compound, symmetry, theory, unit cell volume [Å³], number of atoms in the cell, volume per atom [Å³]
K2PbHfTe4, P2/m, BLYP, 307.1, 8, 38.39